Simulation summary

formula	space group	method	result
Co7Si	#229	r²SCAN	volume of the unit cell 175.2 Å³; number of formula units Z 2
rock-salt ZnTe	Fm-3m	PBEsol	volume of the unit cell 181.6 Å³; number of atoms in the cell 8
hcp Li	P63/mmc	HSE06	volume of the unit cell 41.32 Å³; number of atoms in the cell 2
Pb2Cs2Cl3Br3	#8	r²SCAN	volume of the unit cell (20 atoms) 777.2 Å³
Zn4Pd3	#166	r²SCAN	volume of the unit cell (hexagonal axes) 318.6 Å³; number of atoms in the cell 21; volume per atom 15.17 Å³
SnSi3	P-4m2	PET-OMAD-S (machine-learned potential)	volume of the unit cell 92.77 Å³; number of atoms in the cell 4
CoSmC2	#38	r²SCAN	volume of the unit cell (Z = 2) 100.3 Å³
NbTaTi2C4	#99	LDA	volume of the unit cell 82.38 Å³; number of formula units Z 1